Computed values

Q: What does r2SCAN+U give for MgCo2(PO4)2 in P21/c?
A: The ∂Eg/∂p is -10.3 meV/GPa, the calculated band gap volume deformation potential is 0.83 eV, the calculated direct band gap deformation potential ∂Eg,dir/∂ln V is 0.85 eV, the relative change in magnetic moment per unit volumetric strain, (dM/M)/(dV/V) is 0.01 and the bulk modulus of elasticity is 80.2 GPa.

Task: estimate the r2SCAN+rVV10 result for C4H6O6Zn in P21/c.
Answer: ∂Eg/∂p -77.2 meV/GPa, calculated band gap volume deformation potential 2.44 eV, calculated direct band gap deformation potential ∂Eg,dir/∂ln V 2.73 eV and bulk modulus of elasticity 31.6 GPa

Q: What does r²SCAN give for Hf2ON2 in P1?
A: The ∂Eg/∂p is -6.3 meV/GPa, the calculated band gap volume deformation potential is 1.42 eV, the calculated direct band gap deformation potential ∂Eg,dir/∂ln V is 1.07 eV and the bulk modulus of elasticity is 225 GPa.

Q: What does r²SCAN give for MgZrMoO6 in P42nm?
A: The ∂Eg/∂p is 16.0 meV/GPa, the calculated band gap volume deformation potential is -2.79 eV, the calculated direct band gap deformation potential ∂Eg,dir/∂ln V is -2.79 eV and the bulk modulus of elasticity is 175 GPa.

Q: What does r2SCAN+rVV10 give for CsAuSe3 in C2/c?
A: The ∂Eg/∂p is -114 meV/GPa, the calculated band gap volume deformation potential is 2.09 eV, the calculated direct band gap deformation potential ∂Eg,dir/∂ln V is 1.63 eV and the bulk modulus of elasticity is 18.3 GPa.

Q: What does r²SCAN give for YCuSe2 in P2/m?
A: The ∂Eg/∂p is -52.3 meV/GPa, the calculated band gap volume deformation potential is 3.09 eV and the bulk modulus of elasticity is 59.0 GPa.

Q: What does r²SCAN give for CuMg2(PO4)2 in P-1?
A: The ∂Eg/∂p is 13.1 meV/GPa, the calculated band gap volume deformation potential is -1.13 eV, the calculated direct band gap deformation potential ∂Eg,dir/∂ln V is -2.40 eV, the relative change in magnetic moment per unit volumetric strain, (dM/M)/(dV/V) is 0.04 and the bulk modulus of elasticity is 86.7 GPa.

Task: estimate the r2SCAN+U+rVV10 result for AgCrF6 in P-1.
Answer: ∂Eg/∂p -19.1 meV/GPa, calculated band gap volume deformation potential 0.74 eV, calculated direct band gap deformation potential ∂Eg,dir/∂ln V 0.48 eV, relative change in magnetic moment per unit volumetric strain, (dM/M)/(dV/V) -0.12 and bulk modulus of elasticity 39.0 GPa

Q: What does r²SCAN give for Cu2HgSnSe2S2 in Fmm2?
A: The ∂Eg/∂p is 7.1 meV/GPa, the calculated band gap volume deformation potential is -0.46 eV, the calculated direct band gap deformation potential ∂Eg,dir/∂ln V is -0.61 eV and the bulk modulus of elasticity is 65.1 GPa.

Q: What does r²SCAN give for RbNaMgP2O7 in Cmc21?
A: The ∂Eg/∂p is 70.9 meV/GPa, the calculated band gap volume deformation potential is -2.57 eV, the calculated direct band gap deformation potential ∂Eg,dir/∂ln V is -2.79 eV and the bulk modulus of elasticity is 36.3 GPa.

Q: What does r2SCAN+U give for FePdF6 in R-3?
A: The ∂Eg/∂p is 1.2 meV/GPa, the calculated band gap volume deformation potential is -0.04 eV, the calculated direct band gap deformation potential ∂Eg,dir/∂ln V is 0.10 eV, the relative change in magnetic moment per unit volumetric strain, (dM/M)/(dV/V) is -0.03 and the bulk modulus of elasticity is 30.5 GPa.

Q: What does r²SCAN give for CdZnSi2As4 in I-4?
A: The ∂Eg/∂p is 92.8 meV/GPa, the calculated band gap volume deformation potential is -6.70 eV, the calculated direct band gap deformation potential ∂Eg,dir/∂ln V is -6.70 eV and the bulk modulus of elasticity is 72.2 GPa.